{"compound": "Pd5Te", "space_group": "C2/m", "method": "r2SCAN meta-GGA", "unscreened Drude plasma frequency ħω_p [eV]": 4.57, "lowest of the three principal unscreened plasma energies [eV]": 3.77, "−Re(ε)/Im(ε) at a wavelength of 633 nm": 0.36, "solar absorptance α_s (opaque) [%]": 38, "visible light transmission (VLT) through a 10 nm film [%]": 26, "width of the hyperbolic region [eV]": 0.00}
{"compound": "CrFe3Zr2", "space_group": "P63/mmc, #194", "method": "r2SCAN meta-GGA", "unscreened Drude plasma frequency ħω_p [eV]": 1.92, "lowest of the three principal unscreened plasma energies [eV]": 1.44, "lowest plasmon frequency [eV]": 17.46, "−Re(ε)/Im(ε) at a wavelength of 633 nm": 0.07, "solar absorptance α_s (opaque) [%]": 38, "visible light transmission (VLT) through a 10 nm film [%]": 17}
{"compound": "La5N6Sr", "space_group": "C2/m, #12", "method": "r2SCAN meta-GGA", "unscreened Drude plasma frequency ħω_p [eV]": 2.27, "lowest of the three principal unscreened plasma energies [eV]": 1.99, "lowest plasmon frequency [eV]": 1.02, "width Δ(ħω) of the transparency band above the plasmon [eV]": 0.02, "solar absorptance α_s (opaque) [%]": 74, "visible light transmission (VLT) through a 10 nm film [%]": 67}
{"compound": "Bi2In3Mg8", "space_group": "Cmmm, #65", "method": "r2SCAN meta-GGA", "unscreened Drude plasma frequency ħω_p [eV]": 3.65, "lowest of the three principal unscreened plasma energies [eV]": 3.29, "lowest plasmon frequency [eV]": 11.58, "solar absorptance α_s (opaque) [%]": 40, "visible light transmission (VLT) through a 10 nm film [%]": 14, "width of the hyperbolic region [eV]": 0.00}
{"compound": "PPd5Y", "space_group": "P4/mmm, #123", "method": "r2SCAN meta-GGA", "unscreened Drude plasma frequency ħω_p [eV]": 3.30, "lowest of the three principal unscreened plasma energies [eV]": 3.22, "solar absorptance α_s (opaque) [%]": 45, "visible light transmission (VLT) through a 10 nm film [%]": 19, "width of the hyperbolic region [eV]": 0.00, "mean imaginary part of the interband dielectric function from 800 to 2500 nm": 22}
{"compound": "La3Ru2Si4", "space_group": "C2/m, #12", "method": "r2SCAN meta-GGA", "unscreened Drude plasma frequency ħω_p [eV]": 2.69, "lowest of the three principal unscreened plasma energies [eV]": 2.04, "lowest plasmon frequency [eV]": 14.73, "solar absorptance α_s (opaque) [%]": 49, "visible light transmission (VLT) through a 10 nm film [%]": 31, "width of the hyperbolic region [eV]": 0.00}
{"compound": "LaRh2GaSi", "space_group": "P4/nmm", "method": "r2SCAN meta-GGA", "unscreened Drude plasma frequency ħω_p [eV]": 4.17, "lowest of the three principal unscreened plasma energies [eV]": 3.05, "lowest plasmon frequency [eV]": 14.35, "−Re(ε)/Im(ε) at a wavelength of 633 nm": 0.02, "solar absorptance α_s (opaque) [%]": 42, "visible light transmission (VLT) through a 10 nm film [%]": 29}
{"compound": "RhRu2", "space_group": "Cmcm, #63", "method": "r2SCAN meta-GGA", "unscreened Drude plasma frequency ħω_p [eV]": 6.75, "lowest of the three principal unscreened plasma energies [eV]": 4.92, "lowest plasmon frequency [eV]": 10.10, "−Re(ε)/Im(ε) at a wavelength of 633 nm": 0.19, "solar absorptance α_s (opaque) [%]": 25, "visible light transmission (VLT) through a 10 nm film [%]": 6}
{"compound": "ScHf3Pt12", "space_group": "P4/mmm", "method": "r2SCAN meta-GGA", "unscreened Drude plasma frequency ħω_p [eV]": 3.10, "solar absorptance α_s (opaque) [%]": 46, "visible light transmission (VLT) through a 10 nm film [%]": 14, "width of the hyperbolic region [eV]": 0.00, "mean imaginary part of the interband dielectric function from 800 to 2500 nm": 14}
{"compound": "RuTa4", "space_group": "I4/m, #87", "method": "r2SCAN meta-GGA", "unscreened Drude plasma frequency ħω_p [eV]": 5.24, "lowest of the three principal unscreened plasma energies [eV]": 4.85, "lowest plasmon frequency [eV]": 9.85, "−Re(ε)/Im(ε) at a wavelength of 633 nm": 0.12, "solar absorptance α_s (opaque) [%]": 36, "visible light transmission (VLT) through a 10 nm film [%]": 19}
{"compound": "InSeSn", "space_group": "I4/mmm, #139", "method": "r2SCAN+rVV10", "unscreened Drude plasma frequency ħω_p [eV]": 5.57, "lowest of the three principal unscreened plasma energies [eV]": 4.12, "lowest plasmon frequency [eV]": 14.42, "−Re(ε)/Im(ε) at a wavelength of 633 nm": 0.10, "solar absorptance α_s (opaque) [%]": 38, "visible light transmission (VLT) through a 10 nm film [%]": 22}
{"compound": "IrZn4", "space_group": "I4/m, #87", "method": "r2SCAN meta-GGA", "unscreened Drude plasma frequency ħω_p [eV]": 5.16, "lowest of the three principal unscreened plasma energies [eV]": 4.89, "lowest plasmon frequency [eV]": 15.69, "solar absorptance α_s (opaque) [%]": 43, "visible light transmission (VLT) through a 10 nm film [%]": 21, "width of the hyperbolic region [eV]": 0.00}
{"compound": "tantalum triselenide (TaSe3)", "space_group": "P21/m, #11", "method": "r2SCAN+rVV10", "unscreened Drude plasma frequency ħω_p [eV]": 4.92, "lowest of the three principal unscreened plasma energies [eV]": 1.18, "lowest plasmon frequency [eV]": 20.63, "solar absorptance α_s (opaque) [%]": 57, "width of the hyperbolic region [eV]": 0.75}
{"compound": "Au3Cu4In", "space_group": "Pmma, #51", "method": "r2SCAN meta-GGA", "unscreened Drude plasma frequency ħω_p [eV]": 7.27, "lowest of the three principal unscreened plasma energies [eV]": 6.84, "−Re(ε)/Im(ε) at a wavelength of 633 nm": 1.6, "solar absorptance α_s (opaque) [%]": 22, "visible light transmission (VLT) through a 10 nm film [%]": 39, "width of the hyperbolic region [eV]": 0.00}
{"compound": "MnNiP4", "space_group": "P2/m, #10", "method": "r2SCAN meta-GGA", "unscreened Drude plasma frequency ħω_p [eV]": 2.50, "lowest of the three principal unscreened plasma energies [eV]": 1.13, "lowest plasmon frequency [eV]": 22.23, "interband absorption onset energy [eV]": 0.54, "solar absorptance α_s (opaque) [%]": 50, "visible light transmission (VLT) through a 10 nm film [%]": 21}
{"compound": "As4Ca2ScZr", "space_group": "P2/m, #10", "method": "r2SCAN meta-GGA", "unscreened Drude plasma frequency ħω_p [eV]": 3.00, "lowest of the three principal unscreened plasma energies [eV]": 2.31, "lowest plasmon frequency [eV]": 16.35, "solar absorptance α_s (opaque) [%]": 60, "visible light transmission (VLT) through a 10 nm film [%]": 42, "width of the hyperbolic region [eV]": 0.00}
{"compound": "Au4Mg2SrY", "space_group": "R-3m, #166", "method": "r2SCAN meta-GGA", "unscreened Drude plasma frequency ħω_p [eV]": 5.10, "lowest of the three principal unscreened plasma energies [eV]": 3.44, "lowest plasmon frequency [eV]": 9.19, "−Re(ε)/Im(ε) at a wavelength of 633 nm": 0.74, "solar absorptance α_s (opaque) [%]": 31, "visible light transmission (VLT) through a 10 nm film [%]": 39}
{"compound": "CrRh", "space_group": "Cmmm, #65", "method": "r2SCAN meta-GGA", "unscreened Drude plasma frequency ħω_p [eV]": 4.27, "lowest of the three principal unscreened plasma energies [eV]": 3.09, "lowest plasmon frequency [eV]": 10.77, "solar absorptance α_s (opaque) [%]": 36, "visible light transmission (VLT) through a 10 nm film [%]": 15, "width of the hyperbolic region [eV]": 0.00}
{"compound": "AlMg4Sr2Zn3", "space_group": "P-4m2, #115", "method": "r2SCAN meta-GGA", "unscreened Drude plasma frequency ħω_p [eV]": 5.51, "lowest of the three principal unscreened plasma energies [eV]": 4.55, "lowest plasmon frequency [eV]": 10.75, "−Re(ε)/Im(ε) at a wavelength of 633 nm": 1.2, "solar absorptance α_s (opaque) [%]": 26, "visible light transmission (VLT) through a 10 nm film [%]": 40}
{"compound": "Sc2Si", "space_group": "P4/nmm, #129", "method": "r2SCAN meta-GGA", "unscreened Drude plasma frequency ħω_p [eV]": 2.29, "lowest plasmon frequency [eV]": 15.09, "solar absorptance α_s (opaque) [%]": 51, "visible light transmission (VLT) through a 10 nm film [%]": 22, "width of the hyperbolic region [eV]": 0.00, "mean imaginary part of the interband dielectric function from 800 to 2500 nm": 19}
{"compound": "InMg2Pd2", "space_group": "Immm, #71", "method": "r2SCAN meta-GGA", "unscreened Drude plasma frequency ħω_p [eV]": 6.43, "lowest of the three principal unscreened plasma energies [eV]": 4.89, "lowest plasmon frequency [eV]": 11.07, "−Re(ε)/Im(ε) at a wavelength of 633 nm": 0.93, "solar absorptance α_s (opaque) [%]": 32}
{"compound": "Cu4Ge4Hf3", "space_group": "Immm, #71", "method": "r2SCAN meta-GGA", "unscreened Drude plasma frequency ħω_p [eV]": 3.66, "lowest of the three principal unscreened plasma energies [eV]": 3.26, "lowest plasmon frequency [eV]": 17.47, "solar absorptance α_s (opaque) [%]": 48, "visible light transmission (VLT) through a 10 nm film [%]": 22, "width of the hyperbolic region [eV]": 0.00}
{"compound": "Sr5Zn5Ga2", "space_group": "C2/m", "method": "r2SCAN meta-GGA", "unscreened Drude plasma frequency ħω_p [eV]": 3.19, "lowest of the three principal unscreened plasma energies [eV]": 3.09, "lowest plasmon frequency [eV]": 10.60, "−Re(ε)/Im(ε) at a wavelength of 633 nm": 0.80, "solar absorptance α_s (opaque) [%]": 38, "visible light transmission (VLT) through a 10 nm film [%]": 44}
{"compound": "Pt12AgIn3", "space_group": "P4/mmm", "method": "r2SCAN meta-GGA", "unscreened Drude plasma frequency ħω_p [eV]": 4.13, "lowest of the three principal unscreened plasma energies [eV]": 3.56, "lowest plasmon frequency [eV]": 22.97, "−Re(ε)/Im(ε) at a wavelength of 633 nm": 0.30, "solar absorptance α_s (opaque) [%]": 33, "visible light transmission (VLT) through a 10 nm film [%]": 18}